Calculated properties

Formula & Space group & Theory & Density of states within about 0.2 eV of the Fermi level [states/eV per atom] \\
\hline
PdCo$_{2}$Ge$_{2}$ & P4/mbm & vdW-DF-cx & 0.583 \\